DFT results

DFT-HSE06 predicts that Sr2SnS3 (C2/m) has a ΔE relative to the Immm configuration of 11.00 meV atom⁻¹.